First-principles data

crystal; case; theory; result
wurtzite BN; p-type carriers; r²SCAN with spin–orbit coupling; highest power factor over relaxation time (with a coefficient of at least 100 microvolt per K, 600 K) 24 ×10¹⁰ W/(m K² s)
1:2 ordered perovskite Ba3MgTa2O9; conduction-band electrons; r²SCAN with spin–orbit coupling; "highest power factor over relaxation time (300 K) 12 ×10¹⁰ W/(m K² s); highest power factor over relaxation time (600 K) 34 ×10¹⁰ W/(m K² s); highest power factor over relaxation time (900 K) 53 ×10¹⁰ W/(m K² s)"